Task: estimate the r2SCAN with the gap of G₀W₀@r2SCAN, with independent particles result for GaTiTaO6 [P42nm] (gap: G0W0, wavelength: 193, period: 100, width: 30, height: 150).
Answer: 193 nm refractive index (RI) of the film 2.27 and k_film(193 nm) 0.98